Simulation summary

| Compound | Symmetry | Theory | Result |
|---|---|---|---|
| KTl | P63/mmc | DFT-r2SCAN | unit cell volume (Z = 4) 313.0 Å³ |
| Ge3Sc2Te6 | R3m | DFT (LDA) | unit cell volume (hexagonal axes) 884.9 Å³; number of formula units Z 3; volume per atom 26.82 Å³ |
| CaPPd | Pmc21 | DFT-PBEsol | unit cell volume 232.0 Å³; number of atoms in the cell 12 |
| ordered Ba0.5Sr0.5TiO3 | Fm-3m | rVV10 | unit cell volume (40 atoms) 510.1 Å³ |
| rhombohedral elemental antimony | R-3m | DFT (LDA) | unit cell volume (hexagonal axes) 178.2 Å³; number of atoms in the cell 6 |
| chromium diarsenide (CrAs2) | C2/m | DFT-PBEsol | unit cell volume (12 atoms) 177.4 Å³ |
| CGaMo2 MAX phase | P63/mmc | DFT-PBEsol | unit cell volume 104.1 Å³; number of formula units Z 2; volume per atom 13.01 Å³ |
| beta-nickel monoaluminide | - | DFT (LDA) | unit cell volume (Z = 1) 22.74 Å³ |
| cubic cesium lead trichloride | Pm-3m | DFT (LDA) | unit cell volume 166.6 Å³; number of formula units Z 1 |
| Co24Fe7Nb | Pm-3m | DFT-r2SCAN | unit cell volume 359.7 Å³; number of atoms in the cell 32 |
| Co3Ge4Nb4Pt | Pm | DFT-r2SCAN | unit cell volume (12 atoms) 173.2 Å³; volume per atom 14.43 Å³ |
| CsInSb4 | Pnma | r2SCAN+rVV10 | unit cell volume (Z = 4) 907.0 Å³ |
| In3LiSb2Te2 | P-4m2 | DFT-PBEsol | unit cell volume (8 atoms) 267.6 Å³; volume per atom 33.46 Å³ |
| PaPo2 | P-3m1 | r2SCAN+D4 | unit cell volume 124.1 Å³; number of atoms in the cell 3 |
| Hg3Pd13 | I4/mmm | DFT-r2SCAN | unit cell volume 505.9 Å³; number of atoms in the cell 32; volume per atom 15.81 Å³ |
| ReGa2Sn | P42/mnm | r2SCAN+rVV10 | unit cell volume (Z = 4) 314.2 Å³ |